Computed values

Crystal, Space group, Case, Method, Remark, Result
tetragonal BiCa2SrN, P4/mmm, "Ca antisite on the Sr site, Δμ at the growth limit of lowest defect ΔHf", r2SCAN+rVV10 with HSE06 band edges, -, "E_f(q = 0, EF = E_VBM) -0.04 eV"
rhombohedral Al3O3N, R-3m, "N antisite on the Al site, growth environment most conducive to this defect, lattice site 6c (0, 0, 0.37)", r2SCAN with HSE06 band edges, further charges may be stable, "E_f(q = 0, EF = E_VBM) 7.05 eV; E_f(q = -1, EF = E_VBM) 10.11 eV; E_f(q = -2, EF = E_VBM) 14.03 eV; E_f(q = -3, EF = E_VBM) 18.19 eV; E_f(q = -4, EF = E_VBM) 22.90 eV"